Zn2AsN3 (space group Cmc2_1, orthorhombic) by HSE06 hybrid DFT -> calculated smallest direct band-gap energy Eg,dir 3.18 eV, density ρ 5.95 g/cm3
BaAlSnH (space group P3m1, trigonal) by HSE06 hybrid DFT -> calculated smallest direct band-gap energy Eg,dir 1.62 eV, density ρ 4.85 g/cm3